Simulation summary

Q: What does r²SCAN give for Ba2CuZnO2Se2 [P3m1]?
A: The bulk modulus is 55 GPa.

Task: estimate the r2SCAN+rVV10 result for chalconatronite (Na2Cu(CO3)2·3H2O).
Answer: bulk modulus 39 GPa

Task: estimate the r²SCAN result for LaCo2Al5 [Immm, no. 71].
Answer: bulk modulus 97 GPa

Task: estimate the PBEsol result for Ba3SrHf2Se4S4 [P1, no. 1].
Answer: bulk modulus 31 GPa